Simulation summary

Mg4SrBa3F16 (Cm) by r2SCAN => nearest-neighbour Mg–F distance 1.93 Å, nearest-neighbour Sr–F distance 2.47 Å, nearest-neighbour Ba–F distance 2.58 Å
antifluorite Rh2P by r2SCAN => Fermi-level DOS projected onto Rh 4d orbitals (per eV per Rh atom) 0.33, Fermi-level DOS projected onto P 3p orbitals (per eV per P atom) 0.12
MgCdO2 (C2/c) by OFR2 => E_form -1.7 eV/atom
Sc6CoI10 (P-1) by r²SCAN+rVV10 => nearest-neighbour Co–Sc distance 2.34 Å, nearest-neighbour Sc–I distance 2.85 Å